r2SCAN+rVV10 predicts that Rb3Tl2Cl3F2 (I4/mmm) has an electron density of states mass of 4.3 m_e, an effective density of conduction states at 300 K of 2.2e+20 per cm³, a distance to the next conduction band of 0.00 eV, a hole mass of 4.0 m_e, a hole density of states mass of 7.4 m_e and an effective density of valence states at 300 K of 5e+20 per cm³.
PBEsol gives Y2AgF8 (C2/m) a density of states within about 0.4 eV of the Fermi level of 0.225 states/eV per atom, a shear modulus (Hill average) of 28.03 GPa, a Young's modulus (Hill average) of 72.01 GPa, a Poisson's ratio (Hill average) of 0.284, a longitudinal speed of sound in a polycrystal of 4.517 km/s and a transverse speed of sound in a polycrystal of 2.479 km/s.
r2SCAN gives AgPtCuAl (Pmmm) a lowest optical phonon at the zone centre (negative if imaginary) of 84.22 cm⁻¹.
r2SCAN gives Ba3CoO5 (I4/mcm) an elongation of the equilibrium shape of 1.338, a flatness of the equilibrium shape of 1, a share of the equilibrium shape on its main form of face of 43 %, a mean surface energy of the equilibrium shape of 0.76 J/m², a formation energy of a 5 nm particle of -2.305 eV per atom and a sphericity of the equilibrium shape of 0.93.
r2SCAN+rVV10 gives K2Tl3InCl6 (C2/m) a distance to the next valence band of 1.17 eV.
r2SCAN gives the CoSi2–β-Ga2O3(001) interface an interface energy of 1.74 J/m².
r2SCAN predicts that Zr2RhPt5 (Pbam) has an electrons per atom (filled shells, Zr 4d) of 2.9, a band centre from the Fermi level (filled shells, Zr 4d) of -3.64 eV, an electrons per atom (filled shells, Rh 4d) of 8.3, a band centre from the Fermi level (filled shells, Rh 4d) of -2.53 eV, an electrons per atom (filled shells, Pt 5d) of 8.9 and a band centre from the Fermi level (filled shells, Pt 5d) of -3.68 eV.
r2SCAN predicts that Na3NbO4 (C2/m) has a nearest neighbours (Nb–O) of 1.88 Å and a nearest neighbours (Na–O) of 2.27 Å.
r2SCAN+rVV10 predicts that C9H7NO4Zn (C2/c) has a formation energy of -0.5 eV/atom.
r2SCAN+rVV10 gives BaAl2(CO3)2(OH)4·3H2O (P-1) a bulk over shear modulus of 1.98, a longitudinal sound speed of 5.24 km/s, a transverse sound speed of 2.88 km/s, a mean sound speed of 3.21 km/s, a Debye temperature of 464 K and a minimum lattice thermal conductivity of 1.4 W/(m K).
r2SCAN+rVV10 gives C16H12Cl2O2S (P-1) a mean Bader charge (C) of 0.05 e, a mean Bader charge (H) of 0.07 e, a mean Bader charge (O) of -1.24 e, a mean Bader charge (S) of 1.39 e and a mean Bader charge (Cl) of -0.26 e.
r2SCAN predicts that AcCuS2 (P2_1/c) has a mean Bader charge (Cu) of 0.40 e, a mean Bader charge (Ac) of 2.06 e and a mean Bader charge (S) of -1.23 e.